PET-OMat-S (machine-learned potential) predicts that PdPt2TeSe5 (Cm) (remark: doubtful: it includes the strain energy of another functional's geometry) has an energy of mixing from Pt2PdTe6 and Pt2PdSe6 in the P-31m structure of 5.625 meV/atom.